Crystal; Symmetry; Case; Method; Result
Ag2Bi2SeTe3; #12; -; DFT (PBEsol); lowest zone-centre optic mode frequency (negative when imaginary) 17.86 cm⁻¹
CaNiRhSi2; #119; [110] axis strained uniaxially by +2.4%; DFT (PBEsol); lowest zone-centre optic mode frequency (negative when imaginary) 172.4 cm⁻¹
LaSSe; #14; -; r2SCAN + SOC; "valence-band spin splitting Δv 0.00 meV; valence-band spin-splitting strength αv 0.00 eV Å; CB spin splitting 0.00 meV; spin-splitting coefficient α for conduction electrons 0.00 eV Å"
BaGeIn (11-20); #156; film 11.4 angstroms in thickness; mBEEF; electron work function 3.54 eV
Br7Cu7P12S9; #186; -; r2SCAN meta-GGA; bulk modulus K 25 GPa
N3NbSr2 (10-1); #15; top layer SrNb, then N, from the bulk band edges; HSE06 hybrid DFT; CBM depth below vacuum -0.08 eV
Pt2SiSnTi2; #160; -; revTPSS; calculated band gap 0.85 eV
BaIr2Zn5; #71; -; r2SCAN meta-GGA; "absorption cross section per particle volume (C_abs/V) for a small sphere immersed in water, 400 to 700 nm 24 μm²/μm³; absorption cross section per particle volume (C_abs/V) for a small sphere immersed in water, 700 to 1350 nm 6.7 μm²/μm³"
CoWO3(SeO4); P-1; -; r2SCAN+U+rVV10; "mass density 5.05 g/cm³; energy above the lowest-energy combination of other phases 120 meV/atom"
NiAs-type titanium arsenide; -; -; r2SCAN meta-GGA; formation energy per atom -1.05 eV per atom
Hf3O8Sn; #3; Al substituting for Sn (Al_Sn); r2SCAN with HSE06 band edges; "0–0 transition energy for electron capture starting from charge state 0 4.06 eV; E_rel (e⁻ capture at q = 0) 1.44 eV; average phonon energy for electron capture in charge state 0 51 meV; lower bound on the HR factor for electron capture at charge 0 28.4; classical activation energy for non-radiative electron capture by a centre of charge 0 1.18 eV; luminescence band maximum for radiative capture of an electron by the defect with charge 0 2.61 eV"
CuY2Zr; #123; -; r2SCAN meta-GGA; "Im ε_inter at ħω = 3 eV 9.9; Im ε_inter at ħω = 5 eV 5.7"